Simulation summary

1. BiIn₃Pd₈ in P6̄m2: DFT-PBE unit cell volume (12 atoms) 212.0 Å³, volume per atom 17.67 Å³